{"compound": "FePt2Ni", "space_group": "Cmmm", "method": "EAM (force field)", "volume of the unit cell [Å³]": 101.6, "number of atoms in the cell": 8}
{"compound": "AgSn2", "space_group": "C2/m", "method": "PET-MAD-S 1.6 (machine-learned potential)", "unit cell volume (Z = 4) [Å³]": 281.4}
{"compound": "Na2Pb2S3", "space_group": "C2/m", "method": "PET-MAD-S 1.6 (machine-learned potential)", "conventional cell volume [Å³]": 405.1, "number of formula units Z": 2}
{"compound": "NiCu2Al5", "space_group": "Pmm2", "method": "PBE", "unit cell volume (8 atoms) [Å³]": 113.2}